Computed values

Compound; Space group; Method; Result
Zn3HgS4; Amm2; DFT (r2SCAN); "unit cell volume 337.0 Å³; number of formula units Z 2; volume per atom 21.06 Å³"
HfPdCoSi2; I-4m2; hybrid DFT (HSE06); "unit-cell volume 142.1 Å³; number of atoms in the cell 10; volume per atom 14.21 Å³"
inverse trirutile MoCr2O6; -; r2SCAN+U; "unit-cell volume 185.8 Å³; number of formula units Z 2"
NiCuCo10; Cm; EAM (force field); unit cell volume (24 atoms) 268.0 Å³
Al4GaInSb4As2; Cm; DFT (r2SCAN); "unit cell volume 673.4 Å³; number of atoms in the cell 24; volume per atom 28.06 Å³"
ZnMn2O6; P-31m; DFT (PBEsol); volume of the unit cell (Z = 1) 85.43 Å³
Pd3PtGe2Si2; Pm; MACE-MPA-0 (machine-learned potential); volume of the unit cell (8 atoms) 125.2 Å³
MoCu4; R-3m; EAM (force field); "volume of the unit cell (hexagonal axes) 199.8 Å³; number of formula units Z 3"
TaSrN2; R-3m; DFT (r2SCAN); "unit-cell volume (hexagonal axes) 158.0 Å³; number of formula units Z 3; volume per atom 13.17 Å³"
CoSeO4·H2O; C2/c; r2SCAN+rVV10; volume of the conventional unit cell (36 atoms) 373.3 Å³
Sc2IrAg; Fm-3m; DFT (r2SCAN); "unit cell volume 287.3 Å³; number of formula units Z 4; volume per atom 17.96 Å³"
L12 PtNi3; -; DFT (PBEsol); volume of the conventional unit cell (Z = 1) 46.69 Å³